According to HSE06, the O(F) defect in YF3 [P63/m] has an E(2+/+) - E_VBM of 1.38 eV, an E_CBM - E(2+/+) of 9.05 eV, an E(+/0) - E_VBM of 1.92 eV, an E_CBM - E(+/0) of 8.51 eV, an E(0/-) - E_VBM of 4.23 eV and an E_CBM - E(0/-) of 6.20 eV.
At the r²SCAN+rVV10 with HSE06 band edges level, the H(i) defect in Ag2In2TeSe3 [C2] shows an E(+/0) - E_VBM of 0.92 eV and an E_CBM - E(+/0) of 0.01 eV.